[r2SCAN] Co3Sn7 (Im-3m): elastic constant (C11) = 191 GPa, elastic constant (C12) = 60.1 GPa, elastic constant (C44) = 38.3 GPa
[optB88-vdW] CaRh4P3 (P4/mmm), neutral Rh vacancy, 32-atom cell, from the pure elements (remark: doubtful: it includes the strain energy of another functional's geometry): formation energy = 1.03 eV
[r2SCAN+rVV10] tetragonal zirconia-type ZrO2(101)–Cu(001) interface (remark: this method failed a lab check: a work of adhesion's change between two substrates): work of separation = 1.07 J/m², work of adhesion (at most twice the metal's surface energy) = 1.07 J/m², contact angle = 118 degrees; vs experiment: Cu on ZrO2: work of adhesion = 0.65 J/m² (liquid metal)
[r2SCAN+rVV10] VS2/ML WS2 junction: unrelaxed work of separation = 0.317 J/m², spacing = 3.299 Å, work function of the contact = 5.634 eV, change of vacuum level on adding the sheet = -0.197 eV
[r2SCAN] CrAu5 (Cmmm): density of states within about 0.4 eV of the Fermi level = 0.354 states/eV per atom, spin polarisation near the Fermi level = 10.88 %, largest spin moment on one atom = 3.949 μB
[HSE06] aluminum arsenite (AlAsO3) (R-3, rhombohedral): calculated least direct gap = 6.14 eV, density = 3.43 g/cm³, energy above competing phases = -6 meV/atom
[r2SCAN] Cu4ThSi3 (P4/mmm, tetragonal): unscreened plasma energy of free electrons = 5.12 eV, least unscreened plasma energy over polarisations = 3.84 eV, lowest plasmon = 16.20 eV, sunlight absorbed by an opaque piece = 44 %, daylight through a 10 nm film = 23 %, width of hyperbolic range = 0.00 eV
[r2SCAN] Y6P2Sb3As (Cm, monoclinic): density = 5.397 g/cm³, mean distance to the nearest neighbour = 2.931 Å, lattice constant a = 22.04 Å, lattice constant b = 4.200 Å, lattice constant c = 7.292 Å, β of the conventional cell = 109.3 °
[r2SCAN+rVV10 shifted to the HSE06 gap] CrGaTe3 (P21/m, monoclinic): calculated onset above band gap = 0.38 eV, onset of direct absorption at 10 per μm = 1.77 eV, direct absorption at 589 nm = 27 per μm, efficiency of an ideal solar cell 0.5 μm thick by direct absorption = 11.7 %
[r2SCAN] Sc3InYN5 (R3m): lowest optical phonon at the zone centre (negative if imaginary) = 90.98 cm⁻¹, mean lattice thermal conductivity at 300 K = 10.51 W/(m K), lattice thermal conductivity across the c axis at 300 K = 11.88 W/(m K), lattice thermal conductivity along the c axis at 300 K = 7.788 W/(m K), mean lattice thermal conductivity at 300 K with a single isotope of each element = 10.52 W/(m K)
[r2SCAN+U] V3SrNa2O9 (P21/c, monoclinic): mean Bader basin volume (Na) = 9.1 Å³, mean Bader basin volume (Sr) = 15.7 Å³, mean Bader basin volume (V) = 7.5 Å³, mean Bader basin volume (O) = 16.1 Å³
[r2SCAN+rVV10] GaInSe3 (P61, hexagonal): electron mass (in the ab plane) = 0.17 m_e, electron mass (along c) = 0.19 m_e